[r²SCAN+rVV10] Ba₃Pt₂Zn₂As₄ in #164: zz component of the Zn electric-field-gradient tensor in its principal axis system = -0.05 ×10²¹ V/m², asymmetry parameter η of the Zn EFG tensor = 0.00, Zn quadrupolar coupling magnitude = 0.138 MHz, highest nuclear quadrupole resonance frequency of zinc = 0.041 MHz
[r²SCAN] BaCu₈Zn₄ in #139: imaginary part of the interband dielectric function at 0.5 eV = 58, imaginary part of the interband dielectric function at 0.75 eV = 41, imaginary part of the interband dielectric function at 1 eV = 47, imaginary part of the interband dielectric function at 1.25 eV = 37, imaginary part of the interband dielectric function at 1.5 eV = 27, imaginary part of the interband dielectric function at 2 eV = 12
[r²SCAN] Sc5BSe4 in I4/m, (101) surface, ending in Sc over Se: vacuum work function = 2.93 eV
[r²SCAN+rVV10] Rb₂Pb₂BiSb in #156: number of electrons in occupied 5p states per Sb atom = 3.7, VBM-referenced center of mass of the occupied Sb 5p partial DOS = -2.01 eV
[GGA-PBEsol] CaMgTi₄O₈ in #38: polycrystalline P-wave velocity = 8.432 km s⁻¹, polycrystalline shear wave velocity = 4.492 km s⁻¹, Debye temperature from elastic constants = 691.9 K
[r²SCAN] Zr₂NiRuBi₂ in #122 (remark: signs depend on the cell's orientation): optical-phonon contribution to the Pockels tensor element r41 = 1.18 pm/V, optical-phonon contribution to the Pockels tensor element r63 = 1.57 pm/V
[r²SCAN] MgIn2O4 in Imma: energy above the ground-state hull = 33 meV per atom, cohesive energy (E_coh) = 4.69 eV atom⁻¹, crystallographic density Dx = 6.02 g/cm^3
[r²SCAN] La₂PdCu₃Ge₄ in #115: L* value = 77, colour parameter a* = -3, yellowness (b*) = 3, C* = 4
[r²SCAN] Co₃Pt₂ in #43: density of states at the Fermi energy = 0.78 per eV per atom
[r²SCAN+rVV10 shifted to the HSE06 gap] C22H16Cl2N6O4 in P-1: calculated absorption onset relative to the band gap = 0.15 eV, direct absorption onset at α = 10 μm⁻¹ = 2.47 eV, α_direct at λ = 589 nm = 0.00 per μm, ideal solar cell efficiency η (thickness L = 0.5 μm, direct absorption) = 6.4 %
[r²SCAN+rVV10] K2MnU2Te6 in C2/m: distance between the nearest manganese and tellurium atoms = 2.95 Å, distance between the nearest uranium and tellurium atoms = 3.05 Å, distance between the nearest potassium and tellurium atoms = 3.48 Å
[r²SCAN, against HSE06's band edges] ZrMoO5 in C2/c, interstitial Mg: depth of the defect's deepest level from the nearer band edge = 1.07 eV
[MS2] Be2C in Fm-3m: calculated min. direct gap = 4.70 eV
[HSE] glassy O₆₀Sc₄₀, Ga_{Sc} center (remark: this method missed its lab check; a learned potential made the glass): standard deviation over sites of the vertical charge transition level above the VBM, charge +1 to 0 = 0.25 eV, standard deviation over sites of the vertical charge transition level above the VBM, charge -1 to 0 = 0.30 eV, standard deviation over sites of the vertical charge transition level above the VBM, charge -2 to -1 = 0.52 eV
[r²SCAN] HfRhIr₂ in #123: intraband plasma frequency = 6.01 eV, rms band velocity at the Fermi level = 5.52 ×10⁵ m/s, product of resistivity and mean free path = 8.12 ×10⁻¹⁶ Ω m², minimum plasma frequency = 5.54 eV, Drude plasma energy (maximum over directions) = 6.23 eV, ρλ along the most favorable axis = 7.62 ×10⁻¹⁶ Ω m²
[r²SCAN] sodium thallide in #194: calculated Eg^SOC = 0.00 eV
[GGA-PBEsol] Hg₃SeTe₂ in #119: average volume per atom = 32.7 Å^3/atom
[r²SCAN] HoTm₂YN₄ in #10: electron density-of-states effective mass = 0.58 m_e, Nc at 300 K = 1.1e+19 cm^-3, CB1–CB2 separation = 0.00 eV, effective mass of holes = 0.48 m_e, hole DOS effective mass = 1.2 m_e, effective density of states at the valence band edge at 300 K = 3.1e+19 cm^-3
[r²SCAN+rVV10] P21/m ZrSe3(001) on Pbcn BiVO4(010): work of interfacial separation = 0.30 J m⁻², shortest distance across the interface = 3.13 Å, dipole potential step across the interface = -0.21 eV
[HSE06 + spin-orbit coupling] TcP₃ in #62: electrical conductivity per relaxation time σ/τ of the undoped material at 600 K = 0.00096 ×10¹⁸ per Ω m s, electrical conductivity per relaxation time σ/τ of the undoped material at 900 K = 0.035 ×10¹⁸ per Ω m s
[HSE] Cu₂AlS₃ in #9: calculated E_gap = 0.00 eV
[r²SCAN + spin-orbit coupling] silver orthoarsenate in #15, free carriers (electrons) (remark: The undoped crystal's own electrons and holes change the coefficient by 10 μV/K or more up to 10¹⁹ per cm³ at 600 K and up to 10¹⁹ at 900 K, and the second set's often at heavier doping and lower temperature too. Those values hang on the gap, and on giving electrons and holes the same relaxation time. r2SCAN usually makes a gap too narrow. HSE06 gives these bands a gap of 1.28 eV): thermoelectric power at 300 K and a carrier density of 1e+18 cm⁻³ = -419 uV/K, thermoelectric power at 300 K and a carrier density of 1e+19 cm⁻³ = -227 uV/K, thermoelectric power at 300 K and a carrier density of 1e+20 cm⁻³ = -74 uV/K
[r²SCAN] PbCuAsS₃ in #31: net spin moment = 0.00 μB/atom
[r²SCAN] Mg₃Nb₂O₈ in #64, self-trapped hole (STH): polaron self-trapping energy = 0.57 eV, trap level above the valence band edge = 1.71 eV, lattice distortion energy = 1.14 eV
[r²SCAN+rVV10] Cu₂AsF in #4: enthalpy of formation = -0.63 eV atom⁻¹
[HSE06 + spin-orbit coupling] Tl₂PbZrSe₄ in #15, positive charge carriers (holes): peak thermoelectric power factor per relaxation time at 300 K = 3.3 ×10¹⁰ W/(m K² s), peak thermoelectric power factor per relaxation time at 600 K = 8.5 ×10¹⁰ W/(m K² s), peak thermoelectric power factor per relaxation time at 900 K = 15 ×10¹⁰ W/(m K² s)
[r²SCAN] Cu₃NbSeS₃ in #160: rms displacement of Cu along c at 298 K = 0.118 Å, √⟨u_⊥c²⟩ of Cu at 298 K = 0.121 Å, rms displacement of Nb along c at 298 K = 0.077 Å, √⟨u_⊥c²⟩ of Nb at 298 K = 0.078 Å, rms displacement of Se along c at 298 K = 0.085 Å, √⟨u_⊥c²⟩ of Se at 298 K = 0.106 Å
[r²SCAN] Mg₃InGa₇ in #63: imaginary part of the interband dielectric function at 3 eV = 14, imaginary part of the interband dielectric function at 5 eV = 2.6
[r²SCAN] Ba₃Sr₄(BO₃)₃F₅ in #186: largest purely electronic Pockels coefficient rel = 0.16 pm/V
[r²SCAN+rVV10] BaLa₃Se₄ in #65: L* value = 51, colour parameter a* = 1, yellowness (b*) = 33, C* = 33
[r²SCAN] Co₂₃B₆ in #225: density of states at the Fermi energy = 0.78 per eV per atom
[r²SCAN] calcium-ferrite-type CaGa₂O₄ in #62, at 600 K: grain-interior phonon thermal conductivity parallel to a at 100 nm grain size = 3.0 W/(m·K), lattice thermal conductivity along the b axis within a single 100 nm grain = 4.8 W/(m·K), grain-interior phonon thermal conductivity parallel to c at 100 nm grain size = 3.0 W/(m·K)